Formula & Symmetry & Functional & Result \\
\hline
rhombohedral Ga7Ba12O & R-3 & r2SCAN meta-GGA & n(O 2p) per atom summed over filled states 5.3; band center ε_2p − EF of occupied O states -3.73 eV \\
RbNdP4O12 & P21/c & r2SCAN meta-GGA & n(Rb 4p) per atom summed over filled states 6.0; VBM-referenced center of mass of the occupied Rb 4p partial DOS -8.07 eV; n(Nd 5d) per atom summed over filled states 1.1; VBM-referenced center of mass of the occupied Nd 5d partial DOS -3.31 eV; n(P 3p) per atom summed over filled states 1.1; VBM-referenced center of mass of the occupied P 3p partial DOS -5.34 eV \\
monoclinic URb3Se4 & P2/c & r2SCAN+rVV10 & n(Rb 4p) per atom summed over filled states 6.0; VBM-referenced center of mass of the occupied Rb 4p partial DOS -10.36 eV; n(U 6d) per atom summed over filled states 2.6; n(U 5f) per atom summed over filled states 2.8; VBM-referenced center of mass of the occupied U 5f partial DOS -0.58 eV; n(Se 4p) per atom summed over filled states 4.7 \\
Y2Ir4GaSi3 & P-4m2 & r2SCAN meta-GGA & n(Ga 4p) per atom summed over filled states 2.2; band center ε_4p − EF of occupied Ga states -4.08 eV; n(Si 3p) per atom summed over filled states 2.8; band center ε_3p − EF of occupied Si states -4.33 eV \\
tetragonal CuMg3Sc4 & P4/mmm & r2SCAN meta-GGA & n(Sc 3d) per atom summed over filled states 2.0; band center ε_3d − EF of occupied Sc states -1.21 eV; n(Cu 3d) per atom summed over filled states 9.7; band center ε_3d − EF of occupied Cu states -3.51 eV \\
triclinic C22H29BO4 & P1 & r2SCAN+rVV10 & n(C 2p) per atom summed over filled states 2.9; VBM-referenced center of mass of the occupied C 2p partial DOS -4.71 eV; n(H 1s) per atom summed over filled states 0.7; VBM-referenced center of mass of the occupied H 1s partial DOS -5.05 eV; n(B 2p) per atom summed over filled states 1.2; VBM-referenced center of mass of the occupied B 2p partial DOS -4.82 eV \\
cubic V2HfO7 & Pa-3 & r2SCAN meta-GGA & n(Hf 5d) per atom summed over filled states 1.6; VBM-referenced center of mass of the occupied Hf 5d partial DOS -2.97 eV; n(V 3d) per atom summed over filled states 2.9; VBM-referenced center of mass of the occupied V 3d partial DOS -3.12 eV; n(O 2p) per atom summed over filled states 4.8; VBM-referenced center of mass of the occupied O 2p partial DOS -1.99 eV \\
La4RhSn & P21/m & r2SCAN meta-GGA & n(La 5d) per atom summed over filled states 2.1; band center ε_5d − EF of occupied La states -1.56 eV; n(La 4f) per atom summed over filled states 0.1; band center ε_4f − EF of occupied La states -1.55 eV; n(Rh 4d) per atom summed over filled states 8.2; band center ε_4d − EF of occupied Rh states -2.76 eV \\
tetragonal Ga3PdIr2 & P4/mmm & r2SCAN meta-GGA & n(Ir 5d) per atom summed over filled states 8.1; band center ε_5d − EF of occupied Ir states -3.31 eV; n(Pd 4d) per atom summed over filled states 9.3; band center ε_4d − EF of occupied Pd states -3.79 eV; n(Ga 4s) per atom summed over filled states 1.0; band center ε_4s − EF of occupied Ga states -8.24 eV \\
tetragonal GaPt4Sb & P4/mmm & r2SCAN meta-GGA & n(Pt 5d) per atom summed over filled states 9.0; band center ε_5d − EF of occupied Pt states -3.35 eV; n(Ga 4s) per atom summed over filled states 1.2; band center ε_4s − EF of occupied Ga states -7.68 eV; n(Ga 4p) per atom summed over filled states 2.3; band center ε_4p − EF of occupied Ga states -4.30 eV \\
CsK2Ho(PO4)2 & P-3m1 & r2SCAN meta-GGA & n(P 3p) per atom summed over filled states 1.1; VBM-referenced center of mass of the occupied P 3p partial DOS -4.72 eV; n(O 2p) per atom summed over filled states 5.1; VBM-referenced center of mass of the occupied O 2p partial DOS -2.41 eV \\
tetragonal CuCs5O2Se & P4/mmm & r2SCAN+rVV10 & n(Cs 5p) per atom summed over filled states 5.9; VBM-referenced center of mass of the occupied Cs 5p partial DOS -9.52 eV; n(Cu 3d) per atom summed over filled states 9.5; VBM-referenced center of mass of the occupied Cu 3d partial DOS -1.97 eV; n(O 2p) per atom summed over filled states 5.4; VBM-referenced center of mass of the occupied O 2p partial DOS -2.27 eV \\
DyMoO4Br & P-1 & r2SCAN meta-GGA & n(Br 4p) per atom summed over filled states 5.4; VBM-referenced center of mass of the occupied Br 4p partial DOS -1.35 eV \\
tetragonal Pd6MnCa & P4/mmm & r2SCAN meta-GGA & n(Mn 3d) per atom summed over filled states 5.4; band center ε_3d − EF of occupied Mn states -2.96 eV; n(Pd 4d) per atom summed over filled states 9.4; band center ε_4d − EF of occupied Pd states -2.45 eV \\
orthorhombic GaNiLa2Se5 & Cmc2_1 & r2SCAN meta-GGA & n(La 5d) per atom summed over filled states 1.8; n(La 4f) per atom summed over filled states 0.2; VBM-referenced center of mass of the occupied La 4f partial DOS -1.87 eV; n(Ni 3d) per atom summed over filled states 8.7; VBM-referenced center of mass of the occupied Ni 3d partial DOS -1.96 eV; n(Ga 4s) per atom summed over filled states 1.1 \\
C10H7ClO & Pna21 & r2SCAN+rVV10 & n(C 2p) per atom summed over filled states 2.8; VBM-referenced center of mass of the occupied C 2p partial DOS -5.16 eV; n(H 1s) per atom summed over filled states 0.7; VBM-referenced center of mass of the occupied H 1s partial DOS -6.42 eV; n(O 2p) per atom summed over filled states 4.6; VBM-referenced center of mass of the occupied O 2p partial DOS -5.76 eV \\
orthorhombic AlSmO3 & - & r2SCAN meta-GGA & n(Sm 5d) per atom summed over filled states 1.2; VBM-referenced center of mass of the occupied Sm 5d partial DOS -2.58 eV; n(Al 3p) per atom summed over filled states 0.6; VBM-referenced center of mass of the occupied Al 3p partial DOS -3.79 eV; n(O 2p) per atom summed over filled states 5.0; VBM-referenced center of mass of the occupied O 2p partial DOS -2.11 eV \\
tetragonal GaRuSc4 & P4/mmm & r2SCAN meta-GGA & n(Ga 4p) per atom summed over filled states 2.5; band center ε_4p − EF of occupied Ga states -2.26 eV \\
rhombohedral IrAuS2 & R-3m & r2SCAN meta-GGA & n(Au 5d) per atom summed over filled states 9.6; VBM-referenced center of mass of the occupied Au 5d partial DOS -3.19 eV; n(Ir 5d) per atom summed over filled states 7.6; VBM-referenced center of mass of the occupied Ir 5d partial DOS -2.71 eV; n(S 3p) per atom summed over filled states 4.4; VBM-referenced center of mass of the occupied S 3p partial DOS -4.46 eV \\
monoclinic InAg2LaF8 & P2/m & r2SCAN meta-GGA & n(Ag 4d) per atom summed over filled states 10; VBM-referenced center of mass of the occupied Ag 4d partial DOS -0.54 eV; n(La 5d) per atom summed over filled states 0.9; VBM-referenced center of mass of the occupied La 5d partial DOS -4.71 eV; n(La 4f) per atom summed over filled states 0.2; VBM-referenced center of mass of the occupied La 4f partial DOS -3.84 eV \\
monoclinic C2H4NaO6P & P2/c & r2SCAN+rVV10 & n(O 2p) per atom summed over filled states 4.8; VBM-referenced center of mass of the occupied O 2p partial DOS -2.78 eV \\
hexagonal Bi3InZr5 & P6_3/mcm & r2SCAN meta-GGA & n(Bi 6s) per atom summed over filled states 1.6; band center ε_6s − EF of occupied Bi states -11.92 eV; n(Bi 6p) per atom summed over filled states 3.5; band center ε_6p − EF of occupied Bi states -3.73 eV \\
orthorhombic Bi3Ca6O & Cmc2_1 & r2SCAN+rVV10 & n(Bi 6s) per atom summed over filled states 1.8; band center ε_6s − EF of occupied Bi states -11.28 eV; n(Bi 6p) per atom summed over filled states 4.9; band center ε_6p − EF of occupied Bi states -2.69 eV; n(O 2p) per atom summed over filled states 5.4; band center ε_2p − EF of occupied O states -5.11 eV \\
tetragonal Ru5Zr4Hf & P4/mmm & r2SCAN meta-GGA & n(Hf 5d) per atom summed over filled states 2.8; band center ε_5d − EF of occupied Hf states -3.07 eV; n(Zr 4d) per atom summed over filled states 2.9; band center ε_4d − EF of occupied Zr states -2.99 eV; n(Ru 4d) per atom summed over filled states 7.4; band center ε_4d − EF of occupied Ru states -2.84 eV \\